Computed values

MgCu4In in F-43m; DFT (r2SCAN); formation energy -0.12 eV per atom
NiHfTe in Cmcm; r2SCAN+rVV10; quadrupole coupling size (Hf) 1047 MHz; highest NQR line (Hf) 205 MHz; field gradient Vzz (Te) 16.1 ×10²¹ V/m²; field gradient's asymmetry (Te) 0.66
Cs2Cd3Br8 in C2/m; r2SCAN+rVV10; field gradient Vzz (Cs) -9.31 ×10²¹ V/m²; field gradient's asymmetry (Cs) 0.28; quadrupole coupling size (Cs) 0.772 MHz; highest NQR line (Cs) 0.164 MHz
V5Si in R-3m, on the lattice of Ti5Si; DFT (PBEsol) (remark: doubtful: a control may not isolate what it is meant to, or may not be quite as described; without LO-TO splitting); highest zone-center phonon frequency 379 cm⁻¹
Ti2Rh3Zn in P-3m1; DFT (r2SCAN); field gradient Vzz (Zn) 0.30 ×10²¹ V/m²; field gradient's asymmetry (Zn) 0.00; quadrupole coupling size (Zn) 0.872 MHz; highest NQR line (Zn) 0.262 MHz
ZrVS2Se2 in P-6m2, on the lattice of MoVS2Se2; DFT (r2SCAN); net magnetic moment 0.15 μB per atom
Ca6GaN5 in P6_3/mcm, Ca_Ga defect; r2SCAN with HSE06 band edges; unpaired electrons (charge +2) 1; unpaired electrons (charge 0) 1; unpaired electrons (charge -1) 0.00
Li7TaO6 in R3; DFT (r2SCAN); field gradient Vzz (Ta) -6.71 ×10²¹ V/m²; field gradient's asymmetry (Ta) 0.00; quadrupole coupling size (Ta) 514 MHz; highest NQR line (Ta) 110 MHz
chromium titanium aluminium carbide in P6_3/mmc, pressurized to 20 GPa; DFT (r2SCAN); density of states within about 0.4 eV of the Fermi level 0.488 states/eV per atom; spin polarisation near the Fermi level 34.71 %; largest spin moment on one atom 1.312 μB
Sr2Mg4Pt3 in P-62m; DFT (r2SCAN); states at the Fermi level per eV per atom of its element (Sr 4d) 0.36; states at the Fermi level per eV per atom of its element (Pt 5d) 0.11
Sr2PbTe3 in Immm; r2SCAN+rVV10; mean electron effective mass 0.19 electron masses
NbCuZn in P2_1/m; DFT (r2SCAN); absorption of a small sphere in water (400 to 700 nm) 14 μm²/μm³; absorption of a small sphere in water (700 to 1350 nm) 4.5 μm²/μm³